DFT results

Crystal	Space group	Case	Method	Remark	Result
rhombohedral K₈I₄BrCl₃	R3̄m	-	r2SCAN+rVV10	-	Cl 3p orbital occupancy per atom 5.8; chlorine 3p band centre (filled states only, valence band top at zero) -1.78 eV
TiPdSi2	Pmmm	-	PET-OMat-S (machine-learned potential)	-	formation energy from the elements -0.51 eV atom⁻¹
tetragonal AuNiCo₄	P4/mmm	-	PBEsol	-	frequency of the lowest Γ-point optical mode (negative values denote imaginary frequencies) 76.17 cm^-1
orthorhombic FeLi₂Br₄	Cmmm	-	r2SCAN+U	-	electron effective mass m_e* along the c direction 7.2 m_e; electron mass parallel to the a-axis 18 m_e
orthorhombic Ag₆BaO₄	Pnna	temp. 300 K	r2SCAN	-	ω at 50% κ_ph accumulation (100 nm grains) 26 cm^-1; ω at 90% κ_ph accumulation (100 nm grains) 141 cm^-1
orthorhombic Al₄Ga₃InLa₂	Amm2	uniaxial [001] strain of -0.8%	vdW-DF3-opt2	-	D(E) averaged from about 0.2 eV below to about 0.2 eV above E_F 0.516 states/eV per atom
rhombohedral FeBiF₆	R3̄	-	HSE06	-	max. abs. magnetic moment per Fe atom (within atomic spheres) 4.13 Bohr magnetons
(La₂O₃)₀.₄₁₈(HfO₂)₀.₅₈₂ glass	-	-	r2SCAN+rVV10	a learned potential made the glass	mean Born charge of Hf 4.75 e; mean Born charge of La 4.13 e; mean Born charge of O -2.58 e